crystal & symmetry & theory & remark & result \\
\hline
AlGaTe2 & P-6m2, no. 187 & PET-OMAD-S+D3(BJ) (machine-learned potential) & - & conventional cell volume 225.7 Å³; number of formula units Z 2 \\
Li2TiO3 & Immm & GGA-PBEsol & - & unit cell volume (12 atoms) 101.9 Å³; volume per atom 8.491 Å³ \\
1T-HfS2 & P-3m1 & r2SCAN+rVV10 & - & volume of the conventional unit cell 66.79 Å³; number of atoms in the cell 3; volume per atom 22.26 Å³ \\
MoAl3 & I4/mmm & EAM (force field) & doubtful: it relaxed to a cell whose proportions differ from the given one's by over 8% & unit-cell volume (8 atoms) 136.1 Å³ \\
CuTiTa & P4/nmm, no. 129 & PET-OMat-S (machine-learned potential) & - & unit cell volume (6 atoms) 94.46 Å³ \\
Cd2ZnSe3 & I-4m2 & Stillinger-Weber (force field) & - & unit cell volume (Z = 2) 311.2 Å³ \\
Sn2Si6Ge5C3 & C2, no. 5 & MACE-MPA-0 (machine-learned potential) & doubtful: it relaxed to a cell whose proportions differ from the given one's by over 8% & volume of the conventional unit cell (Z = 2) 587.3 Å³; volume per atom 18.35 Å³ \\
AuNb2 & Fmmm, no. 69 & GGA-PBEsol & - & cell volume V (12 atoms) 205.7 Å³; volume per atom 17.14 Å³ \\
MoNb & Cmmm, no. 65 & GGA-PBE & - & unit cell volume 67.22 Å³; number of formula units Z 2 \\
L12 PdCu3 & Pm-3m & r2SCAN0 & - & unit cell volume (Z = 1) 50.00 Å³ \\
ZnAg2SiTe4 & I-4, no. 82 & HSE & - & conventional cell volume (Z = 2) 481.9 Å³; volume per atom 30.12 Å³ \\
Sc16CuGe7Se32 & P-43m, no. 215 & HSEsol & - & cell volume V 1376 Å³; number of formula units Z 1; volume per atom 24.58 Å³ \\
SnLiF5 & C2/c, no. 15 & r²SCAN & - & volume of the unit cell 397.9 Å³; number of formula units Z 4; volume per atom 14.21 Å³ \\
NaCsTeSe & P3m1, no. 156 & r²SCAN & - & unit cell volume 162.1 Å³; number of formula units Z 1; volume per atom 40.53 Å³ \\
GaYb2PO6 & I4/m, no. 87 & r²SCAN & - & cell volume (Z = 2) 203.4 Å³; volume per atom 10.17 Å³ \\
RhNi5Se8 & F-43m, no. 216 & r²SCAN & - & unit cell volume 1001 Å³; number of formula units Z 4 \\
LuNa3Br6 & P-31c, no. 163 & r2SCAN+rVV10 & - & unit-cell volume (20 atoms) 597.0 Å³ \\
NiCoIr2 & C2/m, no. 12 & MACE-MPA-0 (machine-learned potential) & - & volume of the unit cell 103.8 Å³; number of atoms in the cell 8; volume per atom 12.98 Å³ \\
Pb3Zn2S2Te3 & Cm & GGA-PBEsol & - & cell volume 591.5 Å³; number of atoms in the cell 20 \\
InTi3B & Pm-3m, no. 221 & GGA-PBEsol & - & unit cell volume 78.70 Å³; number of formula units Z 1; volume per atom 15.74 Å³ \\
PdNiCo2 & P4/nmm, no. 129 & LDA & - & unit-cell volume (8 atoms) 89.45 Å³ \\
In2ScYN4 & P21/m, no. 11 & GGA-PBEsol & - & conventional cell volume 202.3 Å³; number of formula units Z 2 \\
PbGaMg4 & P4/mmm, no. 123 & r²SCAN & - & conventional cell volume (6 atoms) 146.3 Å³ \\
Ni3ZnY8F32 & C2/m, no. 12 & r2SCAN+U & - & cell volume (Z = 2) 1146 Å³ \\